LaSnSbO6 (P312, no. 149) by PET-MAD-S 1.6 (machine-learned potential) → lowest optical phonon at the zone centre (negative if imaginary) 132.5 cm⁻¹, mean lattice thermal conductivity at 300 K 8.731 W/(m K), lattice thermal conductivity across the c axis at 300 K 9.701 W/(m K), lattice thermal conductivity along the c axis at 300 K 6.789 W/(m K), mean lattice thermal conductivity at 300 K with a single isotope of each element 8.791 W/(m K)